| Compound | Symmetry | Theory | Conventional cell volume [Å³] | Number of formula units Z | Volume per atom [Å³] |
|---|---|---|---|---|---|
| BaLa2In2Se7 | Pbam | RPBE | 710.2 | 2 | 29.59 |